Simulation summary

At the DFT-PBEsol level, C54-TiSi<sub>2</sub> (-3.6% biaxial strain in the (001) plane, other dimensions held) shows a density of states within about 0.2 eV of the Fermi level of 0.356 states/eV per atom, an energy relative to the unstrained cell of 46.23 meV/atom and a mean in-plane stress, positive in tension of -16.50 GPa. According to DFT (r2SCAN), the point defect Cu<sub>Ta</sub> in non-crystalline tantalum-oxygen (28.6 at.% Ta and 71.4 at.% O) (mean over sites) (remark: the same calculation in HSE06 failed its lab check; a learned potential made the glass) has a transition level above valence band (0/-1) of 1.22 eV, a transition level above valence band (-1/-2) of 0.85 eV, a transition level above valence band (-2/-3) of 1.35 eV, a transition level above valence band (-3/-4) of 3.12 eV, a transition level above valence band (0/-2) of 1.03 eV and a transition level above valence band (-1/-3) of 1.10 eV. At the r2SCANh level, KOsF<sub>6</sub> (R-3, rhombohedral) (remark: the magnetic order is undecided) shows a net magnetic moment of 0.0 μB per atom. According to DFT (r2SCAN), ordered Cd<sub>0.5</sub>Zn<sub>0.5</sub>GeAs<sub>2</sub> (I-4, tetragonal) has a nearest neighbours (Ge–As) of 2.44 Å, a nearest neighbours (Zn–As) of 2.48 Å and a nearest neighbours (Cd–As) of 2.61 Å.